According to r2SCAN meta-GGA, RbFe2S3 in Cmcm (at 300 K) has a lattice thermal conductivity along the a axis of 0.59 W m-1 K-1, a κ_L along b of 0.40 W m-1 K-1 and a lattice thermal conductivity along the c axis of 3.7 W m-1 K-1.

According to r2SCAN+U, MnOF in Imma (at 300 K) has a lattice thermal conductivity along the a axis of 19 W m-1 K-1, a κ_L along b of 4.9 W m-1 K-1 and a lattice thermal conductivity along the c axis of 7.9 W m-1 K-1.

According to r2SCAN meta-GGA, PdZrF6 in R-3 (at 300 K) has a lattice contribution to the thermal conductivity of 3.2 W m-1 K-1, a lattice thermal conductivity κ_pure of isotopically pure material of 3.2 W m-1 K-1, a κ_L at 100 nm grain size of 2.7 W m-1 K-1, a phonon thermal diffusivity of 1.4 mm²/s, a ρc_v of 2.30 MJ/(m³ K) and a heat-capacity-weighted anharmonic linewidth-to-frequency ratio in percent of 4.4.

According to r2SCAN meta-GGA, NiAuF in Pmn2_1 (at 300 K) (remark: metallic, and in good metals electrons carry most of the heat; the lattice part leaves out scattering by electrons, so may be too high) has a lattice thermal conductivity along the a axis of 2.9 W m-1 K-1, a κ_L along b of 1.5 W m-1 K-1 and a lattice thermal conductivity along the c axis of 1.6 W m-1 K-1.